First-principles data

Crystal & Symmetry & System & Functional & Atomic volume [Å^3/atom] \\
\hline
Al3VO7 & R3 & - & r²SCAN & 9.5 \\
Nb3MoIr4 & Pmmm & - & r²SCAN & 15.6 \\
ScTiZn2 & P4/mmm & - & r²SCAN & 16.9 \\
CsSbCl4F2 & P42/m & - & r²SCAN+rVV10 & 32.4 \\
orthorhombic PtCoNi2Al4 & Amm2 & - & GGA-PBEsol & 12.3 \\
rhombohedral Mg2InPaO6 & R3 & - & r²SCAN & 12.2 \\
LaY3Ag2 & P4/mmm & +1.2% uniaxial strain along [110] & GGA-PBEsol & 26.4 \\
tetragonal LaPd2SbAs & P4/nmm & - & r²SCAN+SOC & 21.3 \\